Calculated properties

r2SCAN with HSE06 band edges gives an In antisite on the Ag site (InAg) in AIS (AgInS$_{2}$) in No. 166 (in the growth that favours it most) (remark: further charges may be stable) a charge-state +2 formation energy (E$_{F}$ at the VB maximum) of -1.07 eV.

r2SCAN+SOC gives holes in CsLi2(OH)3 in P21/m (remark: The holes are so heavy that they may hop rather than move in bands, which the calculation assumes) a 300 K Seebeck coefficient when doped to 1e+18 carriers per cubic centimeter of 772 μV K⁻¹, a 300 K Seebeck coefficient when doped to 1e+19 carriers per cubic centimeter of 574 μV K⁻¹, a 300 K Seebeck coefficient when doped to 1e+20 carriers per cubic centimeter of 379 μV K⁻¹ and a 300 K Seebeck coefficient when doped to 1e+21 carriers per cubic centimeter of 199 μV K⁻¹.